tetragonal Ba3 Br1 O5 Tl2 (P4/mmm, tetragonal)
functional: r²SCAN+rVV10
conventional cell volume (11 atoms): 238.1 Å³
volume per atom: 21.65 Å³

orthorhombic Ag1 Cu2 Mn1 Se4 (Ama2, orthorhombic)
functional: PBEsol
volume of the conventional unit cell: 674.1 Å³
number of formula units Z: 4

KTa2AsS2 (P63/mmc)
functional: r²SCAN+rVV10
unit cell volume: 226.7 Å³
number of atoms in the cell: 12

monoclinic Au1 In1 Sn2 Te8 Zn2 (C2/m, monoclinic)
functional: r²SCAN+rVV10
volume of the unit cell (28 atoms): 855.4 Å³

KAlF4 (I-4m2)
functional: PBE
cell volume (12 atoms): 201.4 Å³
volume per atom: 16.78 Å³

rhombohedral Ga2 Se2 Si1 Sn1 (R3m, rhombohedral)
functional: rVV10
cell volume V (hexagonal axes, 18 atoms): 485.2 Å³

trigonal C2 Si2 Ti3 V1 (P3m1, trigonal)
functional: r²SCAN+rVV10
unit cell volume (8 atoms): 98.64 Å³
volume per atom: 12.33 Å³

C12H16OSi (P21)
functional: r²SCAN+rVV10
cell volume V: 539.4 Å³
number of atoms in the cell: 60
volume per atom: 8.990 Å³

rhombohedral GeSe (R3m, rhombohedral)
functional: r2SCAN
unit cell volume (hexagonal axes, Z = 3): 140.6 Å³

monoclinic Hf1 O6 Ta1 Y1 (Pc, monoclinic)
functional: r2SCAN
conventional cell volume: 215.3 Å³
number of formula units Z: 2

triclinic Al4 As6 Ga2 H1 (P1, triclinic)
functional: r²SCAN+rVV10
volume of the conventional unit cell: 555.6 Å³
number of atoms in the cell: 26

tetragonal Cu1 F1 Se1 Sn1 (P4/nmm, tetragonal)
functional: r2SCAN
unit cell volume: 141.5 Å³
number of formula units Z: 2